DFT results

r2SCAN shifted to the HSE06 gap run on YCuSnS3 (Ama2) finished: refractive index along the a axis at 589 nm = 3.03, refractive index at 589 nm for light polarized along b = 3.12, refractive index n_c at 589 nm = 3.06
DFT-r2SCAN run on SrPt2Sb2 (C2/m) finished: Sb quadrupolar coupling constant C_Q (absolute value) = 248 MHz, max. NQR freq. (Sb) = 73.6 MHz
r2SCAN, harmonic run on Tm3O4F (No. 12) finished: lowest zone-centre optical mode frequency calculated with r2SCAN (negative if imaginary) = 46 cm-1, r2SCAN frequency of the highest-lying Γ phonon before the LO-TO correction = 646 cm-1, r2SCAN frequency of the softest cell-doubling mode (imaginary shown as negative) = -16 cm-1, largest imaginary phonon frequency (r2SCAN, given as negative, 0 if none) = -16 cm-1, max. phonon freq. (r2SCAN) = 648 cm-1
r2SCAN+D3(BJ) run on Hf2Sn3Se10 (No. 12) finished: shortest Se–neighbor distance in the first coordination shell = 2.664 angstrom, longest center-to-vertex distance in the Se coordination polyhedron = 2.751 angstrom
DFT-r2SCAN run on Ti4NbMn (No. 12) finished: plasma frequency ω_p = 2.97 eV, √⟨v_F²⟩ = 2.63 ×10⁵ m/s, interconnect figure of merit ρλ = 16.2 ×10⁻¹⁶ Ω m², ω_p,min = 2.71 eV, ħω_p (max) = 3.14 eV, ρλ product along the best axis = 14.3 ×10⁻¹⁶ Ω m²
r2SCAN+U run on manganese tellurite (MnTeO3) (No. 62), at T = 300 K finished: frequency below which phonons contribute 50% of κ_L = 54 cm-1, frequency below which phonons contribute 90% of κ_L = 230 cm-1
DFT-r2SCAN run on Mg3RhAg2In3 (P-62m) finished: V_zz(Ag) = 5.66 ×10²¹ V/m², EFG asymmetry parameter η at the Ag site = 0.00, V_zz(In) = -8.13 ×10²¹ V/m², EFG asymmetry parameter η at the In site = 0.23, In quadrupolar coupling constant C_Q (absolute value) = 152 MHz, max. NQR freq. (In) = 25.2 MHz
DFT-r2SCAN run on Sr3GaAlSi2 (No. 44) finished: formation energy from the elements = -0.54 eV per atom